First-principles data

compound & symmetry & method & worst-axis ρ0λ [×10⁻¹⁶ Ω m²] \\
\hline
Y2Pd2Cu & C2/m & DFT (r2SCAN) & 23.9 \\